DFT results

When CoPd<sub>5</sub>GeSi<sub>2</sub> (Amm2) is calculated with MACE-MPA-0 (machine-learned potential), the formation energy is -0.55 eV atom⁻¹.
When Y12Ru6Bi (Im-3) is calculated with DFT (r2SCAN), the density of states at the Fermi level with spin-orbit coupling is 0.78 per eV per atom.
When Mg2ZnGa (P4/mmm) is calculated with DFT (r2SCAN), the average Bader volume per Mg atom is 6.6 Å3, the average Bader volume per Zn atom is 27.4 Å3 and the average Bader volume per Ga atom is 30.9 Å3.
We ran r2SCAN+rVV10 with HSE06 band edges on Zr replacing Y (ZrY) in Y<sub>2</sub>ZnSe<sub>4</sub> spinel (defect formation energy minimized over growth conditions) (remark: Its formation energy is below zero at every Fermi level, so either the crystal takes up this defect in bulk, or a competing phase that would limit it isn't listed) and found that its energy of defect formation with the Fermi level at the gap centre is -0.77 eV.